silver zinc aluminum telluride AgZn2AlTe4 [I-42m, No. 121]
functional: r2SCAN+rVV10
in-plane (ab) electron effective mass: 0.14 m₀
electron effective mass along the c axis: 0.14 m₀

Mg7CaSi8O24 [P1, No. 1]
functional: r²SCAN
electron effective mass at 3° from the a axis: 0.43 m₀
effective mass of electrons at an angle of 4° to the crystallographic b axis: 0.46 m₀
electron effective mass at 3° from c*: 0.48 m₀

manganese platinum oxide MnPt3O6 [Cmmm, No. 65]
functional: r2SCAN+U
electron effective mass along the c axis: 1.6 m₀
conduction-band effective mass along a: 3.1 m₀
b-axis electron effective mass: 4.6 m₀

lithium indium tin fluoride LiInSnF6 [P-31c, No. 163]
functional: r²SCAN
in-plane (ab) electron effective mass: 0.69 m₀
electron effective mass along the c axis: 0.57 m₀